First-principles data

EuI2 in P21/c
functional: r2SCAN+rVV10
highest phonon frequency ω_max: 135 cm^-1
ωLO,max at Γ: 135 cm^-1
arithmetic mean of the phonon frequencies: 73 cm^-1
Debye temperature from the mean phonon frequency: 141 K
width of the widest forbidden frequency range between phonon bands: 0 cm^-1
ZPE: 13.7 meV per atom

TaRuSb in No. 216
functional: r2SCAN
highest phonon frequency ω_max: 293 cm^-1
ωLO,max at Γ: 293 cm^-1
arithmetic mean of the phonon frequencies: 170 cm^-1
Debye temperature from the mean phonon frequency: 326 K
width of the widest forbidden frequency range between phonon bands: 13 cm^-1
ZPE: 31.6 meV per atom

Rb2Cu(H2P2O7)2·2H2O in P-1
functional: r2SCAN
highest phonon frequency ω_max: 3624 cm^-1
ωLO,max at Γ: 3624 cm^-1
arithmetic mean of the phonon frequencies: 763 cm^-1
Debye temperature from the mean phonon frequency: 1464 K
width of the widest forbidden frequency range between phonon bands: 865 cm^-1
ZPE: 141.9 meV per atom

ThCr2Si2-type BaZn₂P₂
functional: r2SCAN
remark: may be too low, without LO-TO splitting
highest phonon frequency ω_max: 320 cm^-1

CaNiCoF₆ in No. 102
functional: r2SCAN+U
highest phonon frequency ω_max: 527 cm^-1
ωLO,max at Γ: 524 cm^-1
arithmetic mean of the phonon frequencies: 263 cm^-1
Debye temperature from the mean phonon frequency: 505 K
width of the widest forbidden frequency range between phonon bands: 0 cm^-1
ZPE: 48.9 meV per atom

ScGa2AlO6 in C2/c
functional: r2SCAN
highest phonon frequency ω_max: 816 cm^-1
ωLO,max at Γ: 816 cm^-1
arithmetic mean of the phonon frequencies: 411 cm^-1
Debye temperature from the mean phonon frequency: 789 K
width of the widest forbidden frequency range between phonon bands: 0 cm^-1
ZPE: 76.5 meV per atom

Mn2Os(CN)6 in P-31m
functional: r2SCAN
highest phonon frequency ω_max: 2152 cm^-1
arithmetic mean of the phonon frequencies: 555 cm^-1
Debye temperature from the mean phonon frequency: 1065 K
width of the widest forbidden frequency range between phonon bands: 1422 cm^-1
ZPE: 103.2 meV per atom
specific heat capacity at constant volume cV (T = 298 K): 0.566 J/g·K

Ag₆SnTe₄ in No. 42
functional: r2SCAN+rVV10
remark: may be too low, without LO-TO splitting
highest phonon frequency ω_max: 160 cm^-1

KCuS in No. 62
functional: r2SCAN+rVV10
highest phonon frequency ω_max: 432 cm^-1
ωLO,max at Γ: 432 cm^-1
arithmetic mean of the phonon frequencies: 163 cm^-1
Debye temperature from the mean phonon frequency: 313 K
width of the widest forbidden frequency range between phonon bands: 67 cm^-1
ZPE: 30.4 meV per atom

K₂Zr(BO₃)₂ in No. 166
functional: r2SCAN
highest phonon frequency ω_max: 1397 cm^-1
ωLO,max at Γ: 1396 cm^-1
arithmetic mean of the phonon frequencies: 467 cm^-1
Debye temperature from the mean phonon frequency: 895 K
width of the widest forbidden frequency range between phonon bands: 224 cm^-1
ZPE: 86.8 meV per atom

TlSe-type TlS
functional: r2SCAN+rVV10
highest phonon frequency ω_max: 304 cm^-1
arithmetic mean of the phonon frequencies: 128 cm^-1
Debye temperature from the mean phonon frequency: 246 K
width of the widest forbidden frequency range between phonon bands: 33 cm^-1
ZPE: 23.8 meV per atom
specific heat capacity at constant volume cV (T = 298 K): 0.201 J/g·K

VP₂O₇ in No. 4
functional: r2SCAN+U
highest phonon frequency ω_max: 1261 cm^-1
ωLO,max at Γ: 1261 cm^-1
arithmetic mean of the phonon frequencies: 528 cm^-1
Debye temperature from the mean phonon frequency: 1012 K
width of the widest forbidden frequency range between phonon bands: 126 cm^-1
ZPE: 98.1 meV per atom

Ca₄P₆N₁₂S in No. 217
functional: r2SCAN
highest phonon frequency ω_max: 1255 cm^-1
arithmetic mean of the phonon frequencies: 534 cm^-1
Debye temperature from the mean phonon frequency: 1024 K
width of the widest forbidden frequency range between phonon bands: 164 cm^-1
ZPE: 99.2 meV per atom
specific heat capacity at constant volume cV (T = 298 K): 0.647 J/g·K

Rb₃Mo₂Br₉ in No. 194
functional: r2SCAN+U+rVV10
highest phonon frequency ω_max: 260 cm^-1
ωLO,max at Γ: 258 cm^-1
arithmetic mean of the phonon frequencies: 104 cm^-1
Debye temperature from the mean phonon frequency: 199 K
width of the widest forbidden frequency range between phonon bands: 40 cm^-1
ZPE: 19.3 meV per atom

Cu₂CdGeSe₂S₂ in No. 42
functional: r2SCAN
highest phonon frequency ω_max: 357 cm^-1
ωLO,max at Γ: 356 cm^-1
arithmetic mean of the phonon frequencies: 170 cm^-1
Debye temperature from the mean phonon frequency: 326 K
width of the widest forbidden frequency range between phonon bands: 37 cm^-1
ZPE: 31.6 meV per atom

LiBa₃SbO₆ in No. 167
functional: r2SCAN
highest phonon frequency ω_max: 641 cm^-1
ωLO,max at Γ: 634 cm^-1
arithmetic mean of the phonon frequencies: 267 cm^-1
Debye temperature from the mean phonon frequency: 512 K
width of the widest forbidden frequency range between phonon bands: 26 cm^-1
ZPE: 49.6 meV per atom